Computed values

Formula  Symmetry  Method  Result
MoZn  I4/mmm  DFT (r2SCAN)  number of 4d electrons per molybdenum atom in filled states 5.5; occupied Mo 4d band centre relative to EF -2.37 eV; number of 3d electrons per zinc atom in filled states 9.9; occupied Zn 3d band centre relative to EF -7.58 eV
orthorhombic ordered BaGe0.5Si0.5  Amm2  DFT (r2SCAN)  number of 5p electrons per barium atom in filled states 6.0; occupied Ba 5p band centre relative to EF -14.06 eV; number of 4s electrons per germanium atom in filled states 1.6; occupied Ge 4s band centre relative to EF -8.08 eV; number of 4p electrons per germanium atom in filled states 3.6; occupied Ge 4p band centre relative to EF -2.05 eV
SrLaAuIn  F-43m  DFT (r2SCAN)  number of 5s electrons per indium atom in filled states 1.4; occupied In 5s band centre relative to EF -5.24 eV; number of 5p electrons per indium atom in filled states 2.6; occupied In 5p band centre relative to EF -1.09 eV
monoclinic C7H6N2O3  P21/c  r2SCAN+rVV10  number of 2p electrons per carbon atom in filled states 2.7; occupied C 2p band centre relative to the VBM -4.89 eV; number of 1s electrons per hydrogen atom in filled states 0.6; occupied H 1s band centre relative to the VBM -6.05 eV; number of 2p electrons per oxygen atom in filled states 4.4; occupied O 2p band centre relative to the VBM -4.05 eV
tetragonal Hf2Pt9Al  P4/mmm  DFT (r2SCAN)  number of 5d electrons per hafnium atom in filled states 2.9; occupied Hf 5d band centre relative to EF -3.99 eV; number of 5d electrons per platinum atom in filled states 9.0; occupied Pt 5d band centre relative to EF -3.71 eV; number of 3p electrons per aluminum atom in filled states 2.1; occupied Al 3p band centre relative to EF -5.05 eV
orthorhombic Y4MnGe8  Pmm2  DFT (r2SCAN)  number of 4p electrons per germanium atom in filled states 2.8; occupied Ge 4p band centre relative to EF -2.81 eV
cubic K12O3SI4  Im-3m  r2SCAN+rVV10  number of 3p electrons per potassium atom in filled states 6.0; occupied K 3p band centre relative to the VBM -14.00 eV; number of 2p electrons per oxygen atom in filled states 5.4; occupied O 2p band centre relative to the VBM -0.44 eV; number of 3p electrons per sulfur atom in filled states 5.4; occupied S 3p band centre relative to the VBM -0.74 eV
orthorhombic TiPd6Au2  Fmmm  DFT (r2SCAN)  number of 3d electrons per titanium atom in filled states 2.6; occupied Ti 3d band centre relative to EF -2.73 eV; number of 4d electrons per palladium atom in filled states 9.3; occupied Pd 4d band centre relative to EF -2.63 eV; number of 5d electrons per gold atom in filled states 9.6; occupied Au 5d band centre relative to EF -4.65 eV
RhSnIrO6  P42nm  DFT (r2SCAN)  number of 5d electrons per iridium atom in filled states 6.5; occupied Ir 5d band centre relative to EF -4.00 eV; number of 2p electrons per oxygen atom in filled states 4.9; occupied O 2p band centre relative to EF -4.56 eV
tetragonal La2AgAu4Ga3  P-4m2  DFT (r2SCAN)  number of 5d electrons per lanthanum atom in filled states 2.0; occupied La 5d band centre relative to EF -2.47 eV; number of 4f electrons per lanthanum atom in filled states 0.2; occupied La 4f band centre relative to EF -1.85 eV; number of 4d electrons per silver atom in filled states 9.8; occupied Ag 4d band centre relative to EF -4.90 eV
V10Si6P  P-31m  DFT (r2SCAN)  number of 3d electrons per vanadium atom in filled states 4.1; occupied V 3d band centre relative to EF -2.21 eV; number of 3p electrons per silicon atom in filled states 3.0; occupied Si 3p band centre relative to EF -3.95 eV; number of 3p electrons per phosphorus atom in filled states 3.5; occupied P 3p band centre relative to EF -5.07 eV
alpha-SrTa2O6  -  DFT (r2SCAN)  number of 5d electrons per tantalum atom in filled states 2.3; occupied Ta 5d band centre relative to the VBM -3.45 eV; number of 2p electrons per oxygen atom in filled states 5.0; occupied O 2p band centre relative to the VBM -2.03 eV
orthorhombic HfZrAuZn  Amm2  DFT (r2SCAN)  number of 3d electrons per zinc atom in filled states 9.9; occupied Zn 3d band centre relative to EF -7.37 eV
triclinic C13H10INO4  P-1  r2SCAN+rVV10  number of 2p electrons per nitrogen atom in filled states 3.6; occupied N 2p band centre relative to the VBM -3.85 eV; number of 5p electrons per iodine atom in filled states 4.9; occupied I 5p band centre relative to the VBM -1.48 eV
monoclinic Ca4Fe3CrO10  P21/c  r2SCAN+U  number of 3d electrons per iron atom in filled states 5.7; occupied Fe 3d band centre relative to the VBM -6.20 eV; number of 3d electrons per chromium atom in filled states 4.1; occupied Cr 3d band centre relative to the VBM -2.51 eV; number of 2p electrons per oxygen atom in filled states 5.2; occupied O 2p band centre relative to the VBM -3.34 eV
orthorhombic LaYNi3  Cmcm  DFT (r2SCAN)  number of 5d electrons per lanthanum atom in filled states 2.3; occupied La 5d band centre relative to EF -2.52 eV; number of 4f electrons per lanthanum atom in filled states 0.2; occupied La 4f band centre relative to EF -1.91 eV; number of 4d electrons per yttrium atom in filled states 2.1; occupied Y 4d band centre relative to EF -2.07 eV
trigonal Rb2MgMnH6  P-3m1  DFT (r2SCAN)  number of 4p electrons per rubidium atom in filled states 6.0; occupied Rb 4p band centre relative to the VBM -12.44 eV; number of 3d electrons per manganese atom in filled states 6.1; occupied Mn 3d band centre relative to the VBM -1.53 eV; number of 1s electrons per hydrogen atom in filled states 1.4; occupied H 1s band centre relative to the VBM -4.17 eV
orthorhombic V12MoAu3  Pmmm  DFT (r2SCAN)  number of 3d electrons per vanadium atom in filled states 4.0; occupied V 3d band centre relative to EF -1.54 eV; number of 4d electrons per molybdenum atom in filled states 5.4; occupied Mo 4d band centre relative to EF -2.37 eV; number of 5d electrons per gold atom in filled states 9.4; occupied Au 5d band centre relative to EF -6.03 eV
tetragonal SrRhPdSb2  P4/nmm  DFT (r2SCAN)  number of 4d electrons per rhodium atom in filled states 8.6; occupied Rh 4d band centre relative to EF -2.66 eV; number of 4d electrons per palladium atom in filled states 9.4; occupied Pd 4d band centre relative to EF -3.13 eV; number of 5s electrons per antimony atom in filled states 1.6; occupied Sb 5s band centre relative to EF -9.92 eV
CdUO4  Cmmm  DFT (r2SCAN)  number of 2p electrons per oxygen atom in filled states 4.7; occupied O 2p band centre relative to the VBM -2.11 eV
tetragonal BaCa4Au4  P42/n  DFT (r2SCAN)  number of 5p electrons per barium atom in filled states 6.0; occupied Ba 5p band centre relative to EF -14.47 eV; number of 5d electrons per gold atom in filled states 9.9; occupied Au 5d band centre relative to EF -4.77 eV
rhombohedral SrZrP2  R-3m  DFT (r2SCAN)  number of 4d electrons per zirconium atom in filled states 2.7; number of 3p electrons per phosphorus atom in filled states 4.3; occupied P 3p band centre relative to EF -2.29 eV
orthorhombic La3Bi2Te  Immm  r2SCAN+rVV10  number of 5d electrons per lanthanum atom in filled states 2.0; number of 4f electrons per lanthanum atom in filled states 0.2; occupied La 4f band centre relative to EF -1.91 eV; number of 6s electrons per bismuth atom in filled states 1.6; occupied Bi 6s band centre relative to EF -10.85 eV; number of 6p electrons per bismuth atom in filled states 3.7
triclinic K4CuSi2O7  P-1  r2SCAN+U  number of 2p electrons per oxygen atom in filled states 5.2; occupied O 2p band centre relative to the VBM -2.68 eV